DFT results

## BeMn3Te4 in Cm
HSE results
volume of the conventional unit cell: 476.1 Å³
number of atoms in the cell: 16

## Sn4NiCu in P4/mmm
LDA results
volume of the conventional unit cell (Z = 1): 121.4 Å³

## GaInN2 in P-6m2
GGA-PBEsol results
volume of the conventional unit cell: 52.49 Å³
number of atoms in the cell: 4

## LiNbRhAl in F-43m
optB88-vdW results
volume of the conventional unit cell: 233.4 Å³
number of formula units Z: 4

## RuBiS in P21/c
r²SCAN results
volume of the conventional unit cell (Z = 4): 236.4 Å³
volume per atom: 19.70 Å³

## Sn2NiCo2S2 in C2/m
GGA-PBE results
volume of the conventional unit cell: 226.6 Å³
number of formula units Z: 2

## AlBe2PN4 in Pmn21
r²SCAN results
volume of the conventional unit cell: 134.2 Å³
number of atoms in the cell: 16

## Pt2BaAs2 in I4/mmm
PET-OMAD-S (machine-learned potential) results
volume of the conventional unit cell (10 atoms): 212.0 Å³